Calculated properties

formula	symmetry	theory	result
Na2LiBiO4	Fmmm	MACE-MPA-0+D3(BJ) (machine-learned potential)	conventional cell volume (Z = 4) 404.3 Å³
tetragonal TiNi$_{6}$Ga	P4/mmm	HSE12s	cell volume V 88.71 Å³; number of formula units Z 1